First-principles data

Within r²SCAN, a PdCu4(010) slab (No. 12) (5.5 Å slab) (remark: doubtful) is found to have a work function of 4.64 eV. Within r2SCAN+rVV10 with HSE06 band edges, Te vacancy in CdZnTe2 (P3m1) (site 1b at 1/3 2/3 0.85) (remark: further charges may be stable) is found to have an emission width at 300 K (hole capture at charge -2) of 0.28 eV. Sr2FeTaO6 (No. 123) (ε_biax = +3% in the (001) plane) was studied in GGA-PBEsol, where its density of states within about 0.2 eV of the Fermi level equals 0.299 states/eV per atom, its spin polarisation near the Fermi level equals -40.05 %, its largest spin moment on one atom equals 3.061 μB, its energy relative to the unstrained cell equals 22.69 meV/atom and its mean in-plane stress, positive in tension equals 9.600 GPa. Within r²SCAN, CaBi2OsO8 (No. 10) is found to have an energy of formation of -1.46 eV per atom. an ordered Ga0.25Al0.75As0.25Sb0.75(11-20) slab (No. 156) (4.3 Å slab) was studied in r²SCAN, where its surface ionization energy equals 5.59 eV. A sheet of NiO2 was studied in HSE, where its computed widest gap near the Fermi level equals 3.215 eV and its computed gap between filled and empty levels equals 3.215 eV. Y5PTe5 (No. 12) was studied in r2SCAN+rVV10, where its elastic constant (C44) equals 24.0 GPa, its elastic constant (C55) equals 47.4 GPa, its elastic constant (C66) equals 24.0 GPa, its elastic constant (C15) equals -18.6 GPa, its elastic constant (C25) equals 1.3 GPa and its elastic constant (C35) equals 14.0 GPa. Within r2SCAN + spin-orbit coupling, mobile electrons in Ca2MgBiN (No. 123) (remark: The undoped crystal's own electrons and holes change the coefficient by 10 μV/K or more up to 10¹⁹ per cm³ at 300 K, up to 10¹⁹ at 600 K and up to 10²⁰ at 900 K, and the second set's often at heavier doping and lower temperature too. Those values, of which some even have their sign reversed, hang on the overlap, and on giving electrons and holes the same relaxation time. r2SCAN can close a real gap. HSE06 gives these bands no gap) is found to have a Seebeck coefficient at 900 K (doping 1e+18 per cm³) of 0 μV/K, a Seebeck coefficient at 900 K (doping 1e+19 per cm³) of -8 μV/K and a Seebeck coefficient at 900 K (doping 1e+20 per cm³) of -72 μV/K.